Mg4As7P (P1); MACE-MPA-0 (machine-learned potential); unit-cell volume: 323.9 Å³; number of formula units Z: 1